First-principles data

Fe2PtNi (R-3m) by EAM (force field) -> unit-cell volume (hexagonal axes, Z = 3) 143.5 Å³
MgScAlO₄ (R3m) by rigid-ion Morse (force field) -> unit-cell volume (hexagonal axes, 21 atoms) 225.9 Å³
CoRuNi₂Si₂ (Pmn2₁) by r2SCAN -> unit-cell volume (Z = 2) 137.6 Å³
CsLiPbCl₄ (P2₁/m) by r²SCAN+rVV10 -> unit-cell volume (14 atoms) 395.4 Å³, volume per atom 28.24 Å³
YHf2F11 (Ibam) by r2SCAN -> unit-cell volume (Z = 4) 804.7 Å³, volume per atom 14.37 Å³
iron disilicide (FeSi₂) (Cmce) by HSE06 -> unit-cell volume (Z = 16) 578.4 Å³, volume per atom 12.05 Å³
In₃Y₄BN₈ (P3m1) by PET-OMAD-S (machine-learned potential) -> unit-cell volume (Z = 1) 250.7 Å³
LiCl (P63mc) by PBEsol -> unit-cell volume (4 atoms) 80.58 Å³
HfZr₂ZnP (Cmc2₁) by PET-OMAD-S (machine-learned potential) -> unit-cell volume (20 atoms) 384.8 Å³
Hf₂Ta₃VC₆ (C2/m) by r2SCAN -> unit-cell volume (Z = 2) 269.5 Å³
Mg2CdZnO4 (I-42m) by PBEsol+D3(BJ)+U -> unit-cell volume 198.0 Å³, number of atoms in the cell 16
Al₃Ga₂P₃As₂ (R3m) by PET-OMat-S (machine-learned potential) -> unit-cell volume (hexagonal axes) 657.8 Å³, number of atoms in the cell 30
BiAlPAs (Pmm2) by MACE-MPA-0 (machine-learned potential) -> unit-cell volume (8 atoms) 219.4 Å³
cubic zirconium(IV) oxide (Fm-3m) by r2SCAN -> unit-cell volume 131.9 Å³, number of atoms in the cell 12
ZrMoTeO₈ (P3m1) by PBE+D3(BJ) -> unit-cell volume (Z = 1) 185.3 Å³
Cs₃KSb₂O₅ (Cm) by r²SCAN+rVV10 -> unit-cell volume (22 atoms) 553.5 Å³, volume per atom 25.16 Å³
SrMgPdAg (R3m) by SevenNet-l3i5 (machine-learned potential) -> unit-cell volume (hexagonal axes, 12 atoms) 303.4 Å³
Mg₂ScBiO₆ (R3) by HSE06 -> unit-cell volume (hexagonal axes) 344.0 Å³, number of atoms in the cell 30, volume per atom 11.47 Å³
YWN₃ (Pna2₁) by r2SCAN -> unit-cell volume (Z = 4) 240.6 Å³
VPtAl (F-43m) by r²SCAN+SOC -> unit-cell volume 200.0 Å³, number of atoms in the cell 12
CsTaAsPO₈ (Cm) by HSE06 -> unit-cell volume 429.7 Å³, number of formula units Z 2, volume per atom 17.91 Å³
Mn6GaBi (P-6m2) by PET-OMat-S (machine-learned potential) -> unit-cell volume 109.9 Å³, number of atoms in the cell 8
Li₂UTe₃ (C2/m) by PET-OMat-S+D3(BJ) (machine-learned potential) -> unit-cell volume 627.7 Å³, number of atoms in the cell 24
ZrTiNb2N4 (C2/m) by PBE -> unit-cell volume 173.9 Å³, number of formula units Z 2